First-principles data

Q: What does DFT (PBEsol) give for rhombohedral SnPb$_3$S$_4$ in R$\bar{3}$m, no. 166 (on the lattice of Pb3SnSe4)?
A: The lowest ω$_{opt}$(Γ) (< 0 if imaginary) is -75.17 1/cm.

Q: What does HSE06 + spin-orbit coupling give for holes in Na3AlP2 in Ibam?
A: The highest power factor normalised by the relaxation time at room temperature is 23 ×10¹⁰ W/(m K² s), the highest power factor normalised by the relaxation time at 600 K is 50 ×10¹⁰ W/(m K² s) and the highest power factor normalised by the relaxation time at 900 K is 61 ×10¹⁰ W/(m K² s).

Task: estimate the DD-PBE0 result for PbZnBr2I2 in C2/m.
Answer: calculated band-gap energy 3.37 eV

Q: What does r²SCAN+rVV10 give for UP2S6 in P42/m (at 300 K)?
A: The frequency at which the normalised accumulated lattice thermal conductivity for 100 nm crystallites reaches 50% is 35 1/cm and the frequency at which the normalised accumulated lattice thermal conductivity for 100 nm crystallites reaches 90% is 131 1/cm.

Q: What does r²SCAN+rVV10 give for triclinic PdAgTe$_3$ in P$\bar{1}$, no. 2?
A: The principal EFG component V$_{zz}$ at the Ag site is 7.25 ×10²¹ V/m², the electric field gradient asymmetry η at the silver nucleus is 0.66, the principal EFG component V$_{zz}$ at the Pd site is 1.72 ×10²¹ V/m², the electric field gradient asymmetry η at the palladium nucleus is 0.61, the Pd NQCC (absolute value) is 27.5 MHz and the highest pure quadrupole resonance frequency of palladium is 7.76 MHz.

Q: What does RPBE give for europium iron garnet (Fe$_5$Eu$_3$O$_{12}$)?
A: The enthalpy of formation is -1.81 eV/atom.

Task: estimate the DFT (r2SCAN) result for monoclinic BaLiB$_3$S$_6$ in Cc, no. 9.
Answer: modulus of rigidity (G) 10.1 GPa, Young's modulus of elasticity 26.4 GPa, Poisson's ratio 0.31, D$_{calc}$ 2.47 g cm⁻³, K 19.9 GPa and universal anisotropy index (5G_V/G$_R$ + K$_V$/K$_R$ − 6) 2.5

Task: estimate the r²SCAN+U and HSE06 result for La3MnO6 in Cmc21.
Answer: elastic tensor component C$_{44}$ 36.5 GPa, elastic tensor component C$_{55}$ 45.5 GPa and elastic tensor component C$_{66}$ 33.0 GPa

Task: estimate the DFT (r2SCAN) result for tetragonal Ni$_2$Fe$_5$ in I4/mmm, no. 139.
Answer: V/N 11.5 Å3/atom

Q: What does DFT (r2SCAN) give for Li3AlMo2O6(AsO4)2 in P-1?
A: The Mo NQCC (absolute value) is 2.86 MHz, the highest pure quadrupole resonance frequency of molybdenum is 0.760 MHz, the principal EFG component V$_{zz}$ at the As site is 6.18 ×10²¹ V/m², the electric field gradient asymmetry η at the arsenic nucleus is 0.51, the As NQCC (absolute value) is 46.5 MHz and the highest pure quadrupole resonance frequency of arsenic is 24.2 MHz.

Q: What does DFT (r2SCAN) give for monoclinic AgCuCa in P2$_1$/c, no. 14?
A: The distance between nearest copper atoms is 2.42 Å, the nearest-neighbour Cu–Ag distance is 2.61 Å and the nearest-neighbour Ca–Cu distance is 3.01 Å.

Q: What does DFT (r2SCAN) give for RuSbAs in Pmn21?
A: The effective mass of electrons is 0.79 m0.

Task: estimate the DFT (r2SCAN) result for monoclinic Ta$_3$InO$_9$ in P2$_1$/m, no. 11.
Answer: modulus of rigidity (G) 60.8 GPa, Young's modulus of elasticity 157 GPa, Poisson's ratio 0.29, D$_{calc}$ 8.49 g cm⁻³, K 122 GPa and universal anisotropy index (5G_V/G$_R$ + K$_V$/K$_R$ − 6) 4.9

Q: What does r²SCAN+rVV10 with HSE06 band edges give for a CdTe(100) (F$\bar{4}$3m)/RuTe$_2$(100) (Pa$\bar{3}$) junction?
A: The E$_v$(CdTe) - E$_v$(RuTe$_2$) is 0.18 eV and the E$_c$(CdTe) - E$_c$(RuTe$_2$) is 0.77 eV.

Task: estimate the DFT (r2SCAN) result for Sr2Mg3Al in R-3m.
Answer: compression modulus 32 GPa

Task: estimate the hybrid DFT (HSE06) result for a pair made of zinc incorporated on the aluminum sublattice and beryllium incorporated on the aluminum sublattice in AlN.
Answer: E$_{bind}$ for Fermi energy at the valence band edge (positive = bound) 0.17 eV, E$_{bind}$ for Fermi energy at mid-gap (positive = bound) -0.53 eV, E$_{bind}$ for Fermi energy at the conduction band edge (positive = bound) -0.53 eV and E$_{bind}$ for neutral defects (positive = bound) 0.16 eV